Simulation summary

When tetragonal BaMg₃La₂ intermetallic (P4/mmm) (ε_[110] = -4.5%, uniaxial) is calculated with AM05, the lowest q = 0 optical phonon frequency ν_opt (minus sign if imaginary) is 60.85 1/cm.
We ran r2SCAN on KCu(CO3)F (Pmc21) (at 300 K) and found that its median vg of heat-carrying phonons along the κ_max direction is 1.8 km/s and its τ_median of heat carriers along the axis of largest κ is 1.6 ps.
We ran r2SCAN on hexagonal Sr₂Cu₂AsP (P-6m2) and found that its phosphorus 3p occupation number per atom is 4.7 and its phosphorus 3p band centre (filled states only, Fermi level at zero) is -3.38 eV.
When monoclinic zirconium titanate (ZrTiO₄) (P2/c) is calculated with PBEsol, the volume per atom is 10.4 Å^3/atom.
When monoclinic silver(I) cyanate (AgOCN) (P2₁/m) is calculated with r2SCAN+rVV10, the elastic shear modulus is 7.7 GPa, the Young's modulus is 21.0 GPa, the Poisson's ratio ν is 0.36, the density is 4.44 g/cm3, the incompressibility K is 24.4 GPa and the universal anisotropy is 2.3. Measurements on AgOCN (P21/m) find a density of 4 g/cm³ (cyanate).
When a LuS(100) contact on MgS(100), lattice match 2 is calculated with r2SCAN+rVV10 with HSE06 band edges (remark: this method failed a lab check: a barrier's change between two metals on one substrate), the n-type Schottky barrier height is 0.529 eV and the p-type Schottky barrier height is 3.31 eV.
We ran r2SCAN on triclinic gold scandium oxide AuSc₃O₆(100) (P-1) (O termination above Sc) and found that its isotropic surface stress f (tensile positive) is -0.3 N/m.
We ran r2SCAN on a neutral Ag vacancy in Zr4AgC3 (P63/mmc) (Ag-rich) and found that its ΔEf is 0.98 eV.